At the DFT (r2SCAN) level, CsTi3O(PO4)(P2O7)2 (space group Cm) (remark: signs depend on the cell's orientation) shows a piezoelectric strain coefficient d31 of -0.1 pC/N, a piezoelectric strain coefficient d32 of 0.2 pC/N, a piezoelectric strain coefficient d33 of -0.3 pC/N and a piezoelectric strain coefficient d35 of -3.5 pC/N.

At the r²SCAN+rVV10 and r²SCAN level, gallium sesquisulfide (space group Cm, no. 8) (remark: signs depend on the cell's orientation) shows a piezoelectric strain coefficient d31 of -0.8 pC/N, a piezoelectric strain coefficient d32 of -0.2 pC/N, a piezoelectric strain coefficient d33 of -1.4 pC/N and a piezoelectric strain coefficient d35 of -14.8 pC/N.

At the r²SCAN+U and HSE06 level, strontium cobalt vanadate (space group I41cd, no. 110) (remark: signs depend on the cell's orientation) shows a piezoelectric strain coefficient d15 of -6.7 pC/N, a piezoelectric strain coefficient d31 of 0.0 pC/N and a piezoelectric strain coefficient d33 of -4.3 pC/N.

According to DFT (r2SCAN), Al2MgCa4Si3O14 (space group P1, no. 1) (remark: signs depend on the cell's orientation) has a piezoelectric strain coefficient d31 of 0.5 pC/N, a piezoelectric strain coefficient d32 of 0.5 pC/N, a piezoelectric strain coefficient d33 of 1.1 pC/N, a piezoelectric strain coefficient d34 of -0.5 pC/N, a piezoelectric strain coefficient d35 of -4.8 pC/N and a piezoelectric strain coefficient d36 of 6.1 pC/N.

At the DFT (r2SCAN) level, RuSbAs (space group Pmn21, no. 31) (remark: signs depend on the cell's orientation) shows a piezoelectric strain coefficient d15 of -0.6 pC/N, a piezoelectric strain coefficient d24 of -0.2 pC/N, a piezoelectric strain coefficient d31 of -1.1 pC/N, a piezoelectric strain coefficient d32 of 1.1 pC/N and a piezoelectric strain coefficient d33 of -0.6 pC/N.

According to DFT (r2SCAN), SnBe2GeP4 (space group I-4, no. 82) (remark: signs depend on the cell's orientation) has a piezoelectric strain coefficient d14 of -1.2 pC/N, a piezoelectric strain coefficient d15 of -0.1 pC/N, a piezoelectric strain coefficient d31 of -0.2 pC/N and a piezoelectric strain coefficient d36 of -1.0 pC/N.

According to r²SCAN+rVV10 and r²SCAN, CdHg2S3 (space group Cc, no. 9) (remark: signs depend on the cell's orientation) has a piezoelectric strain coefficient d31 of 8.0 pC/N, a piezoelectric strain coefficient d32 of 8.5 pC/N, a piezoelectric strain coefficient d33 of -16.4 pC/N and a piezoelectric strain coefficient d35 of -0.4 pC/N.